Simulation summary

1. Mo2AlC MAX phase: HSE06 hybrid DFT unit-cell volume (8 atoms) 104.2 Å³, volume per atom 13.02 Å³
2. CsTa3O6 in P6_3/mcm, no. 193: r2SCAN meta-GGA cell volume (20 atoms) 343.0 Å³, volume per atom 17.15 Å³
3. SrZnOS in P63mc: PET-MAD-S 1.6 (machine-learned potential) unit cell volume 153.1 Å³, number of formula units Z 2
4. SrMgCu2As2 in P-3m1, no. 164: PET-MAD-S 1.6 (machine-learned potential) unit cell volume 114.6 Å³, number of formula units Z 1, volume per atom 19.11 Å³
5. Rb2PdH2 in Fdd2, no. 43: r2SCAN meta-GGA unit-cell volume (40 atoms) 1095 Å³
6. PmCu3 in P6_3/mmc, no. 194: r2SCAN meta-GGA unit cell volume (Z = 2) 139.9 Å³
7. CsKZrF6 in P312, no. 149: r2SCAN meta-GGA unit cell volume 208.4 Å³, number of atoms in the cell 9
8. Na2Ti4O9 in C2/m, no. 12: r2SCAN meta-GGA conventional cell volume (Z = 6) 1093 Å³
9. InNiBi in F-43m: MACE-MPA-0 (machine-learned potential) volume of the conventional unit cell 269.9 Å³, number of atoms in the cell 12
10. IrS2 in P-1, no. 2: r2SCAN meta-GGA volume of the conventional unit cell (6 atoms) 114.4 Å³
11. TiO2 in P42/nmc: WC unit cell volume (6 atoms) 58.15 Å³
12. Sm3GaC in Pnma: r2SCAN meta-GGA volume of the unit cell (Z = 4) 488.6 Å³, volume per atom 24.43 Å³
13. Be3Sb2P4 in P21212: r2SCAN+rVV10 volume of the unit cell (18 atoms) 349.4 Å³, volume per atom 19.41 Å³
14. C18H13BF2N2O3 in P-1, no. 2: r2SCAN+rVV10 cell volume V 734.8 Å³, number of atoms in the cell 78, volume per atom 9.420 Å³
15. Th2S3 in Pnma, no. 62: r2SCAN meta-GGA unit cell volume (Z = 4) 469.6 Å³
16. Pt2BiSbSe2 in Pm, no. 6: PET-MAD-S 1.6 (machine-learned potential) cell volume 140.4 Å³, number of atoms in the cell 6
17. PbRe2O8 in P-3m1, no. 164: optB86b-vdW cell volume V (11 atoms) 188.3 Å³, volume per atom 17.12 Å³
18. Nb2MnIr3 in P2/m, no. 10: r2SCAN meta-GGA conventional cell volume 90.96 Å³, number of formula units Z 1
19. Sb in Cmmm, no. 65: DFT (PBEsol) unit cell volume (2 atoms) 57.50 Å³
20. PbMgSnS3 in P3m1, no. 156: MS0 unit cell volume (6 atoms) 137.6 Å³
21. GeCl3 in R-3, no. 148: rev-vdW-DF2 conventional cell volume (hexagonal axes, Z = 6) 728.2 Å³
22. Zr2GeSiO8 in I-4, no. 82: PET-OMAD-S (machine-learned potential) conventional cell volume 242.1 Å³, number of formula units Z 2
23. V5CuFe4 in P4/mmm, no. 123: rVV10 volume of the unit cell 122.2 Å³, number of formula units Z 1
24. Mg3Pd12Sn in P4/mmm, no. 123: r2SCAN meta-GGA cell volume 246.6 Å³, number of formula units Z 1, volume per atom 15.41 Å³